Simulation summary

compound  space group  functional  result
MnSbPoO6  Cc  HSE06  max abs(m) in Mn atomic spheres 3.33 μB
TiV5C6  C2/m  r2SCAN  maximum ρλ over the transport axes 11.2 ×10⁻¹⁶ Ω m²
SrCu2GeSe4  Ama2  r2SCAN  effective mass of electrons 0.59 mₑ
Ba2Fe2N3  Cmce  r2SCAN  net magnetic moment μ 0.00 Bohr magnetons per atom